* BaHf4Se8 (R-3m, No. 166): r2SCAN+rVV10 Ba 5p PDOS per atom integrated over occupied states 6.0, mean energy of the filled barium 5p states measured from the Fermi level -14.41 eV, Hf 5d PDOS per atom integrated over occupied states 2.8, Se 4p PDOS per atom integrated over occupied states 4.6, mean energy of the filled selenium 4p states measured from the Fermi level -4.00 eV